{"formula": "cubic BaHfS3", "xc": "r²SCAN+rVV10", "shear elastic modulus [GPa]": 48.4, "elastic modulus (E) [GPa]": 122, "Poisson's ratio": 0.26, "density ρ [g/cm^3]": 5.55, "bulk modulus [GPa]": 83.8, "Ranganathan–Ostoja-Starzewski anisotropy index": 0.32}
{"formula": "Al2HfO5", "sg": "C2/c, No. 15", "xc": "r2SCAN", "theoretical energy gap [eV]": 4.60}